Calculated properties

## tetragonal Sn₂PtFeTa₂ [I4̄2d, tetragonal], mobile holes (h⁺)
r²SCAN + SOC results
remark: The undoped crystal's own electrons and holes change the coefficient by 10 μV/K or more up to 10¹⁹ per cm³ at 900 K, and the second set's often at heavier doping and lower temperature too. Those values hang on the gap, and on giving electrons and holes the same relaxation time. HSE06 gives these bands a gap of 1.33 eV
600 K Seebeck coefficient when doped to 1e+18 carriers per cubic centimeter: 757 uV/K
600 K Seebeck coefficient when doped to 1e+19 carriers per cubic centimeter: 562 uV/K
600 K Seebeck coefficient when doped to 1e+20 carriers per cubic centimeter: 364 uV/K
600 K Seebeck coefficient when doped to 1e+21 carriers per cubic centimeter: 178 uV/K

## orthorhombic strontium selenogallate (SrGa₂Se₄) [Cccm, orthorhombic], CB electrons
r²SCAN + SOC results
600 K Seebeck coefficient when doped to 1e+18 carriers per cubic centimeter: -459 uV/K
600 K Seebeck coefficient when doped to 1e+19 carriers per cubic centimeter: -266 uV/K
600 K Seebeck coefficient when doped to 1e+20 carriers per cubic centimeter: -115 uV/K

## tetragonal Ba₃SiS₅ [I4/mcm, tetragonal], CB electrons
HSE06 + SOC results
600 K Seebeck coefficient when doped to 1e+18 carriers per cubic centimeter: -637 uV/K
600 K Seebeck coefficient when doped to 1e+19 carriers per cubic centimeter: -440 uV/K
600 K Seebeck coefficient when doped to 1e+20 carriers per cubic centimeter: -250 uV/K
600 K Seebeck coefficient when doped to 1e+21 carriers per cubic centimeter: -100 uV/K

## orthorhombic Be₂CdSe₃ [Fdd2, orthorhombic], CB electrons
HSE06 + SOC results
600 K Seebeck coefficient when doped to 1e+18 carriers per cubic centimeter: -453 uV/K
600 K Seebeck coefficient when doped to 1e+19 carriers per cubic centimeter: -267 uV/K
600 K Seebeck coefficient when doped to 1e+20 carriers per cubic centimeter: -127 uV/K

## LiBaP [P63/mmc], holes
r²SCAN + SOC results
600 K Seebeck coefficient when doped to 1e+18 carriers per cubic centimeter: 592 uV/K
600 K Seebeck coefficient when doped to 1e+19 carriers per cubic centimeter: 397 uV/K
600 K Seebeck coefficient when doped to 1e+20 carriers per cubic centimeter: 218 uV/K
600 K Seebeck coefficient when doped to 1e+21 carriers per cubic centimeter: 96 uV/K

## tetragonal sodium bifluoride (NaHF₂) [I4/mcm, tetragonal], CB electrons
r²SCAN + SOC results
600 K Seebeck coefficient when doped to 1e+18 carriers per cubic centimeter: -510 uV/K
600 K Seebeck coefficient when doped to 1e+19 carriers per cubic centimeter: -314 uV/K
600 K Seebeck coefficient when doped to 1e+20 carriers per cubic centimeter: -136 uV/K

## SnGeO4 [I41md], electrons
HSE06 + SOC results
600 K Seebeck coefficient when doped to 1e+18 carriers per cubic centimeter: -404 uV/K
600 K Seebeck coefficient when doped to 1e+19 carriers per cubic centimeter: -214 uV/K
600 K Seebeck coefficient when doped to 1e+20 carriers per cubic centimeter: -70 uV/K

## monoclinic potassium nitrite (KNO₂) [Cm, monoclinic], mobile holes (h⁺)
r²SCAN + SOC results
600 K Seebeck coefficient when doped to 1e+18 carriers per cubic centimeter: 810 uV/K
600 K Seebeck coefficient when doped to 1e+19 carriers per cubic centimeter: 612 uV/K
600 K Seebeck coefficient when doped to 1e+20 carriers per cubic centimeter: 414 uV/K
600 K Seebeck coefficient when doped to 1e+21 carriers per cubic centimeter: 221 uV/K

## α-zinc borate phosphate, mobile holes (h⁺)
r²SCAN + SOC results
600 K Seebeck coefficient when doped to 1e+18 carriers per cubic centimeter: 754 uV/K
600 K Seebeck coefficient when doped to 1e+19 carriers per cubic centimeter: 555 uV/K
600 K Seebeck coefficient when doped to 1e+20 carriers per cubic centimeter: 357 uV/K
600 K Seebeck coefficient when doped to 1e+21 carriers per cubic centimeter: 160 uV/K

## monoclinic CuBi₅S₈ [C2, monoclinic], mobile holes (h⁺)
r²SCAN + SOC results
remark: The undoped crystal's own electrons and holes change the coefficient by 10 μV/K or more up to 10²⁰ per cm³ at 300 K, up to 10²⁰ at 600 K and up to 10²¹ at 900 K, and the second set's often at heavier doping and lower temperature too. Those values, of which some even have their sign reversed, hang on the overlap, and on giving electrons and holes the same relaxation time. r2SCAN can close a real gap. HSE06 gives these bands a gap of 0.32 eV
600 K Seebeck coefficient when doped to 1e+18 carriers per cubic centimeter: -20 uV/K
600 K Seebeck coefficient when doped to 1e+19 carriers per cubic centimeter: -10 uV/K
600 K Seebeck coefficient when doped to 1e+20 carriers per cubic centimeter: 79 uV/K
600 K Seebeck coefficient when doped to 1e+21 carriers per cubic centimeter: 72 uV/K

## Ag2Sc2ZrS6 [P-31m], holes
HSE06 + SOC results
600 K Seebeck coefficient when doped to 1e+18 carriers per cubic centimeter: 693 uV/K
600 K Seebeck coefficient when doped to 1e+19 carriers per cubic centimeter: 495 uV/K
600 K Seebeck coefficient when doped to 1e+20 carriers per cubic centimeter: 300 uV/K
600 K Seebeck coefficient when doped to 1e+21 carriers per cubic centimeter: 110 uV/K

## double perovskite La₂LiSbO₆, mobile holes (h⁺)
HSE06 + SOC results
600 K Seebeck coefficient when doped to 1e+18 carriers per cubic centimeter: 812 uV/K
600 K Seebeck coefficient when doped to 1e+19 carriers per cubic centimeter: 614 uV/K
600 K Seebeck coefficient when doped to 1e+20 carriers per cubic centimeter: 416 uV/K
600 K Seebeck coefficient when doped to 1e+21 carriers per cubic centimeter: 222 uV/K

## tetragonal lead titanate, mobile holes (h⁺)
r²SCAN + SOC results
600 K Seebeck coefficient when doped to 1e+18 carriers per cubic centimeter: 581 uV/K
600 K Seebeck coefficient when doped to 1e+19 carriers per cubic centimeter: 383 uV/K
600 K Seebeck coefficient when doped to 1e+20 carriers per cubic centimeter: 195 uV/K
600 K Seebeck coefficient when doped to 1e+21 carriers per cubic centimeter: 62 uV/K

## trigonal ZnHg₂S₃ [P3m1, trigonal], CB electrons
r²SCAN + SOC results
remark: The undoped crystal's own electrons and holes change the coefficient by 10 μV/K or more up to 10¹⁸ per cm³ at 600 K and up to 10¹⁸ at 900 K, and the second set's often at heavier doping and lower temperature too. Those values hang on the gap, and on giving electrons and holes the same relaxation time. r2SCAN usually makes a gap too narrow. HSE06 gives these bands a gap of 0.97 eV
600 K Seebeck coefficient when doped to 1e+18 carriers per cubic centimeter: -231 uV/K
600 K Seebeck coefficient when doped to 1e+19 carriers per cubic centimeter: -107 uV/K

## orthorhombic DySBr [Pmmn, orthorhombic], CB electrons
DFT-HSE06 results
600 K Seebeck coefficient when doped to 1e+18 carriers per cubic centimeter: -696 uV/K
600 K Seebeck coefficient when doped to 1e+19 carriers per cubic centimeter: -500 uV/K
600 K Seebeck coefficient when doped to 1e+20 carriers per cubic centimeter: -312 uV/K
600 K Seebeck coefficient when doped to 1e+21 carriers per cubic centimeter: -152 uV/K

## Bi2Sb2Te3Se3 [R3m], holes
r²SCAN + SOC results
remark: The undoped crystal's own electrons and holes change the coefficient by 10 μV/K or more up to 10¹⁹ per cm³ at 300 K, up to 10²⁰ at 600 K and up to 10²⁰ at 900 K, and the second set's often at heavier doping and lower temperature too. Those values hang on the gap, and on giving electrons and holes the same relaxation time. r2SCAN usually makes a gap too narrow. HSE06 gives these bands a gap of 0.06 eV
600 K Seebeck coefficient when doped to 1e+20 carriers per cubic centimeter: 199 uV/K

## tetragonal HgK₂O₂ [I4/mmm, tetragonal], CB electrons
HSE06 + SOC results
600 K Seebeck coefficient when doped to 1e+18 carriers per cubic centimeter: -694 uV/K
600 K Seebeck coefficient when doped to 1e+19 carriers per cubic centimeter: -495 uV/K
600 K Seebeck coefficient when doped to 1e+20 carriers per cubic centimeter: -297 uV/K
600 K Seebeck coefficient when doped to 1e+21 carriers per cubic centimeter: -105 uV/K

## tetragonal ordered Mg₀.₂₅Hg₀.₂₅Zn₀.₅Se [I4̄2m, tetragonal], mobile holes (h⁺)
r²SCAN + SOC results
600 K Seebeck coefficient when doped to 1e+18 carriers per cubic centimeter: 629 uV/K
600 K Seebeck coefficient when doped to 1e+19 carriers per cubic centimeter: 432 uV/K
600 K Seebeck coefficient when doped to 1e+20 carriers per cubic centimeter: 246 uV/K
600 K Seebeck coefficient when doped to 1e+21 carriers per cubic centimeter: 105 uV/K